Calculated properties

According to r2SCAN with HSE06's shift, melt-quenched amorphous Sn–Se (13 at.% Sn and 87 at.% Se) (remark: a learned potential made the glass; this method failed a lab check: Tauc gap, between like materials) has a calculated Tauc gap of 1.42 eV.

At the r2SCAN with HSE06's shift level, amorphous Ge10Se54Te36 (remark: a learned potential made the glass; this method failed a lab check: Tauc gap, between like materials) shows a calculated Tauc gap of 0.890 eV.

According to r2SCAN with HSE06's shift, amorphous Si67Ge26Al7 oxide (remark: a learned potential made the glass) has a calculated Tauc gap of 6.075 eV and a refractive index at 633 nm of 1.515.

According to r2SCAN with HSE06's shift, melt-quenched amorphous SnMgSiOx (Sn:Mg:Si = 59:21:20) (remark: a learned potential made the glass) has a calculated Tauc gap of 3.110 eV and a refractive index at 633 nm of 1.884.

According to r2SCAN with HSE06's shift, melt-quenched amorphous Ge–Sb–Te (40 at.% Ge, 9 at.% Sb and 51 at.% Te) (remark: a learned potential made the glass; this method failed a lab check: Tauc gap, between like materials) has a calculated Tauc gap of 0.500 eV.

According to r2SCAN with HSE06's shift, melt-quenched amorphous AlHfOx (Al:Hf = 62:38) (remark: a learned potential made the glass) has a calculated Tauc gap of 5.815 eV and a refractive index at 633 nm of 1.864.

At the r2SCAN with HSE06's shift level, melt-quenched amorphous Ge–Te–Se (37 at.% Ge, 48 at.% Te and 15 at.% Se) (remark: a learned potential made the glass; this method failed a lab check: Tauc gap, between like materials) shows a calculated Tauc gap of 0.517 eV.

According to r2SCAN with HSE06's shift, melt-quenched amorphous SiBAlZrOx (Si:B:Al:Zr = 39:28:20:13) (remark: a learned potential made the glass) has a calculated Tauc gap of 5.814 eV and a refractive index at 633 nm of 1.587.

At the r2SCAN with HSE06's shift level, melt-quenched amorphous Ge–Te–Se (29 at.% Ge, 61 at.% Te and 10 at.% Se) (remark: a learned potential made the glass; this method failed a lab check: Tauc gap, between like materials) shows a calculated Tauc gap of 0.702 eV.

According to r2SCAN with HSE06's shift, melt-quenched amorphous hafnium barium oxide (Ba/(Hf+Ba) = 0.19) (remark: a learned potential made the glass) has a calculated Tauc gap of 5.535 eV and a refractive index at 633 nm of 2.010.

According to r2SCAN with HSE06's shift, amorphous Si90B10 oxynitride with 81% N (remark: a learned potential made the glass) has a calculated Tauc gap of 4.441 eV and a refractive index at 633 nm of 1.953.

At the r2SCAN with HSE06's shift level, melt-quenched amorphous Si-Ca-O-N (cation ratio Si:Ca = 92:8, N/(N+O) = 0.28) (remark: a learned potential made the glass) shows a calculated Tauc gap of 5.363 eV and a refractive index at 633 nm of 1.621.

At the r2SCAN with HSE06's shift level, melt-quenched amorphous Ge–Si–Te (28 at.% Ge, 38 at.% Si and 34 at.% Te) (remark: a learned potential made the glass; this method failed a lab check: Tauc gap, between like materials) shows a calculated Tauc gap of 0.673 eV.

According to r2SCAN with HSE06's shift, melt-quenched amorphous Sn–Si–Te (14 at.% Sn, 19 at.% Si and 67 at.% Te) (remark: a learned potential made the glass; this method failed a lab check: Tauc gap, between like materials) has a calculated Tauc gap of 0.801 eV.

At the r2SCAN with HSE06's shift level, melt-quenched amorphous Ge–Sb–Te–Se (46 at.% Ge, 22 at.% Sb, 15 at.% Te and 17 at.% Se) (remark: a learned potential made the glass; this method failed a lab check: Tauc gap, between like materials) shows a calculated Tauc gap of 0.337 eV.

According to r2SCAN with HSE06's shift, melt-quenched amorphous Ge–As–Te–Se (37 at.% Ge, 14 at.% As, 29 at.% Te and 20 at.% Se) (remark: a learned potential made the glass; this method failed a lab check: Tauc gap, between like materials) has a calculated Tauc gap of 0.700 eV.

At the r2SCAN with HSE06's shift level, melt-quenched amorphous Al-Hf-O-N (cation ratio Al:Hf = 59:41, N/(N+O) = 0.18) (remark: a learned potential made the glass) shows a calculated Tauc gap of 4.366 eV and a refractive index at 633 nm of 1.985.

According to r2SCAN with HSE06's shift, amorphous Si40B36Ba24 oxide (remark: a learned potential made the glass) has a calculated Tauc gap of 6.414 eV and a refractive index at 633 nm of 1.581.

At the r2SCAN with HSE06's shift level, amorphous B37Li32Al31 oxide (remark: a learned potential made the glass) shows a calculated Tauc gap of 6.491 eV and a refractive index at 633 nm of 1.562.